First-principles data

When orthorhombic Ba5In2Bi6 (Pbam) is calculated with r2SCAN+rVV10, the energy above hull is 0.0 meV/atom, the cohesive energy is 3.37 eV/atom, the states at Fermi level is 0.04 per eV per atom, the unenhanced Sommerfeld coefficient is 1.2 mJ/(mol K²), the density is 6.95 g/cm³ and the formation energy with spin-orbit coupling is -0.927 eV/atom. When tetragonal RuRhPt4 (P4/mmm) is calculated with r2SCAN, the energy above hull is 11 meV/atom, the cohesive energy is 5.76 eV/atom, the states at Fermi level is 1.04 per eV per atom, the unenhanced Sommerfeld coefficient is 14.76 mJ/(mol K²), the density is 18.43 g/cm³ and the formation energy with spin-orbit coupling is -0.014 eV/atom. When MoIr3Al2 (P4/mmm) is calculated with r2SCAN, the energy above hull is 21 meV/atom, the cohesive energy is 6.48 eV/atom, the states at Fermi level is 0.19 per eV per atom, the unenhanced Sommerfeld coefficient is 2.64 mJ/(mol K²), the density is 14.52 g/cm³ and the formation energy with spin-orbit coupling is -0.762 eV/atom. When hexagonal ordered Hf2Ga0.5Al0.5N (P-6m2) is calculated with r2SCAN, the energy above hull is 51 meV/atom, the cohesive energy is 6.38 eV/atom, the states at Fermi level is 0.30 per eV per atom, the unenhanced Sommerfeld coefficient is 2.84 mJ/(mol K²), the density is 11.23 g/cm³ and the formation energy with spin-orbit coupling is -1.195 eV/atom. We ran r2SCAN on rhombohedral AcMg4In2 (R-3m) and found that its energy above hull is 18 meV/atom, its cohesive energy is 2.48 eV/atom, its states at Fermi level is 0.34 per eV per atom, its unenhanced Sommerfeld coefficient is 5.67 mJ/(mol K²), its density is 4.98 g/cm³ and its formation energy with spin-orbit coupling is -0.317 eV/atom. When Ti2W3 (R-3m) is calculated with r2SCAN, the energy above hull is 23 meV/atom, the cohesive energy is 6.70 eV/atom, the states at Fermi level is 1.03 per eV per atom, the unenhanced Sommerfeld coefficient is 12.15 mJ/(mol K²), the density is 13.48 g/cm³ and the formation energy with spin-orbit coupling is -0.026 eV/atom. We ran r2SCAN+rVV10 on trigonal La3BiTe2 (P-3m1) and found that its energy above hull is 5 meV/atom, its cohesive energy is 5.05 eV/atom, its states at Fermi level is 0.53 per eV per atom, its unenhanced Sommerfeld coefficient is 7.44 mJ/(mol K²), its density is 7.05 g/cm³ and its formation energy with spin-orbit coupling is -1.665 eV/atom. When hexagonal BaIr2In9 (P6/mmm) is calculated with r2SCAN, the energy above hull is 0.0 meV/atom, the cohesive energy is 3.55 eV/atom, the states at Fermi level is 0.16 per eV per atom, the unenhanced Sommerfeld coefficient is 4.4 mJ/(mol K²), the density is 8.65 g/cm³ and the formation energy with spin-orbit coupling is -0.392 eV/atom. We ran r2SCAN+rVV10 on tetragonal Sn5SbTe4 (I4/mmm) and found that its energy above hull is 17 meV/atom, its cohesive energy is 3.23 eV/atom, its states at Fermi level is 0.24 per eV per atom, its unenhanced Sommerfeld coefficient is 5.8 mJ/(mol K²), its density is 6.59 g/cm³ and its formation energy with spin-orbit coupling is -0.202 eV/atom. When monoclinic HfTi2Ni2Pd2As4 (Pm) is calculated with r2SCAN, the energy above hull is 36 meV/atom, the cohesive energy is 4.82 eV/atom, the states at Fermi level is 0.13 per eV per atom, the unenhanced Sommerfeld coefficient is 3.3 mJ/(mol K²), the density is 8.48 g/cm³ and the formation energy with spin-orbit coupling is -0.754 eV/atom. We ran r2SCAN on orthorhombic ScNbAs (Pnma) and found that its energy above hull is 60 meV/atom, its cohesive energy is 5.45 eV/atom, its states at Fermi level is 0.41 per eV per atom, its unenhanced Sommerfeld coefficient is 2.94 mJ/(mol K²) and its density is 6.43 g/cm³. We ran r2SCAN on hexagonal Pd6Ge2S (P-62m) and found that its energy above hull is 95 meV/atom, its cohesive energy is 4.30 eV/atom, its states at Fermi level is 0.33 per eV per atom, its unenhanced Sommerfeld coefficient is 7.02 mJ/(mol K²) and its density is 10.06 g/cm³. When monoclinic Sc2W4Zn3C3 (C2/c) is calculated with r2SCAN, the energy above hull is 27 meV/atom, the cohesive energy is 5.89 eV/atom, the states at Fermi level is 0.42 per eV per atom, the unenhanced Sommerfeld coefficient is 11.9 mJ/(mol K²), the density is 10.56 g/cm³ and the formation energy with spin-orbit coupling is -0.280 eV/atom. When LiNb4O6 (Pmmm) is calculated with r2SCAN, the energy above hull is 101 meV/atom, the cohesive energy is 6.46 eV/atom, the states at Fermi level is 0.25 per eV per atom, the unenhanced Sommerfeld coefficient is 6.4 mJ/(mol K²) and the density is 5.59 g/cm³. When hexagonal SrCdSi (P63/mmc) is calculated with r2SCAN, the energy above hull is 0.0 meV/atom, the cohesive energy is 2.95 eV/atom, the states at Fermi level is 0.07 per eV per atom, the unenhanced Sommerfeld coefficient is 0.48 mJ/(mol K²) and the density is 4.76 g/cm³. We ran r2SCAN on monoclinic Y5BiS4 (C2/m) and found that its energy above hull is 68 meV/atom, its cohesive energy is 5.44 eV/atom, its states at Fermi level is 0.45 per eV per atom, its unenhanced Sommerfeld coefficient is 10.6 mJ/(mol K²), its density is 5.62 g/cm³ and its formation energy with spin-orbit coupling is -1.964 eV/atom. When NiAgZn6 (P4/mmm) is calculated with r2SCAN, the energy above hull is 61 meV/atom, the cohesive energy is 2.13 eV/atom, the states at Fermi level is 0.24 per eV per atom, the unenhanced Sommerfeld coefficient is 4.56 mJ/(mol K²) and the density is 8.49 g/cm³. We ran r2SCAN+U on cubic perovskite PbVO3 and found that its energy above hull is 90 meV/atom, its states at Fermi level is 0.30 per eV per atom, its unenhanced Sommerfeld coefficient is 3.50 mJ/(mol K²), its density is 8.72 g/cm³ and its formation energy with spin-orbit coupling is -1.920 eV/atom. We ran r2SCAN on monoclinic Y3Pt3Ga8 (C2/m) and found that its energy above hull is 28 meV/atom, its cohesive energy is 4.59 eV/atom, its states at Fermi level is 0.30 per eV per atom, its unenhanced Sommerfeld coefficient is 9.9 mJ/(mol K²), its density is 9.27 g/cm³ and its formation energy with spin-orbit coupling is -0.855 eV/atom. When La4Ti9Si4O30 (C2/m) is calculated with r2SCAN+U, the energy above hull is 0.0 meV/atom, the states at Fermi level is 0.04 per eV per atom, the unenhanced Sommerfeld coefficient is 4.2 mJ/(mol K²) and the density is 4.72 g/cm³. We ran r2SCAN on monoclinic WGeAs (C2/m) and found that its energy above hull is 48 meV/atom, its cohesive energy is 4.91 eV/atom, its states at Fermi level is 0.11 per eV per atom, its unenhanced Sommerfeld coefficient is 0.78 mJ/(mol K²), its density is 10.87 g/cm³ and its formation energy with spin-orbit coupling is 0.008 eV/atom. We ran r2SCAN on orthorhombic ordered Ba0.375Sr0.5Ca0.125 (Immm) and found that its energy above hull is 80 meV/atom, its cohesive energy is 1.86 eV/atom, its states at Fermi level is 0.52 per eV per atom, its unenhanced Sommerfeld coefficient is 1.22 mJ/(mol K²) and its density is 2.80 g/cm³. We ran r2SCAN on orthorhombic LaGd2Mg3Ir2Pt (Amm2) and found that its energy above hull is 0.0 meV/atom, its cohesive energy is 4.88 eV/atom, its states at Fermi level is 0.54 per eV per atom, its unenhanced Sommerfeld coefficient is 11.34 mJ/(mol K²), its density is 9.48 g/cm³ and its formation energy with spin-orbit coupling is -0.748 eV/atom. We ran r2SCAN+rVV10 on cubic AlCr2Te4 (Fd-3m) and found that its energy above hull is 31 meV/atom, its cohesive energy is 3.48 eV/atom, its states at Fermi level is 0.34 per eV per atom, its unenhanced Sommerfeld coefficient is 5.53 mJ/(mol K²), its density is 5.64 g/cm³ and its formation energy with spin-orbit coupling is -0.436 eV/atom. When LaRhAs (I41md) is calculated with r2SCAN, the energy above hull is 0.0 meV/atom, the cohesive energy is 5.37 eV/atom, the states at Fermi level is 0.50 per eV per atom, the unenhanced Sommerfeld coefficient is 3.51 mJ/(mol K²) and the density is 7.96 g/cm³. When orthorhombic Sc3CoIr2 (Cmmm) is calculated with r2SCAN, the energy above hull is 14 meV/atom, the cohesive energy is 6.05 eV/atom, the states at Fermi level is 0.22 per eV per atom, the unenhanced Sommerfeld coefficient is 3.06 mJ/(mol K²), the density is 9.85 g/cm³ and the formation energy with spin-orbit coupling is -0.858 eV/atom. We ran r2SCAN on Ba2MgAl (Cmcm) and found that its energy above hull is 3 meV/atom, its cohesive energy is 2.51 eV/atom, its states at Fermi level is 0.65 per eV per atom, its unenhanced Sommerfeld coefficient is 6.12 mJ/(mol K²) and its density is 3.66 g/cm³. In experiments on Cu2Se (berzelianite, Fm-3m), the density is 6.835 g/cm³ (X-ray). In experiments on Cu2Se (phase not stated), the cohesive energy is 3.34 eV per atom (heats of formation). We ran r2SCAN on tetragonal Cu2Se (P4212) and found that its energy above hull is 39 meV/atom, its cohesive energy is 3.56 eV/atom, its states at Fermi level is 0.015 per eV per atom, its unenhanced Sommerfeld coefficient is 0.09 mJ/(mol K²) and its density is 6.00 g/cm³. When monoclinic FeRh6Al (C2/m) is calculated with r2SCAN, the energy above hull is 60 meV/atom, the cohesive energy is 5.41 eV/atom, the states at Fermi level is 0.77 per eV per atom, the unenhanced Sommerfeld coefficient is 14.48 mJ/(mol K²) and the density is 10.71 g/cm³. When Au6SiBi2 (Fm-3m) is calculated with r2SCAN, the energy above hull is 104 meV/atom, the cohesive energy is 3.22 eV/atom, the states at Fermi level is 0.37 per eV per atom, the unenhanced Sommerfeld coefficient is 7.74 mJ/(mol K²), the density is 14.61 g/cm³ and the formation energy with spin-orbit coupling is 0.121 eV/atom. We ran r2SCAN on tetragonal GdAu2 (I4/mmm) and found that its energy above hull is 0.0 meV/atom, its cohesive energy is 4.47 eV/atom, its states at Fermi level is 0.40 per eV per atom, its unenhanced Sommerfeld coefficient is 2.82 mJ/(mol K²), its density is 14.24 g/cm³ and its formation energy with spin-orbit coupling is -0.858 eV/atom. When trigonal Zr3GaCN (P-3m1) is calculated with r2SCAN, the energy above hull is 74 meV/atom, the cohesive energy is 6.58 eV/atom, the states at Fermi level is 0.36 per eV per atom, the unenhanced Sommerfeld coefficient is 5.16 mJ/(mol K²) and the density is 6.71 g/cm³.